Computed values

According to spin-polarised G₀W₀@HSE06, Cu3HgMnSbO6 in #5 (start: HSE06) has a HSE06+G0W0 offset of the lowest empty d level above the conduction band minimum of 4.26 eV.